Formula  Symmetry  Functional  Energy above the convex hull [meV per atom]  Cohesive energy (E$_{coh}$) [eV per atom]  DOS at E$_F$ [per eV per atom]  Band value of the electronic specific heat coefficient [mJ/(mol K²)]  Crystallographic density D$_x$ [g/cm³]
Y3Pd  Pnma  r²SCAN  0.0  4.60  0.92  8.72  5.48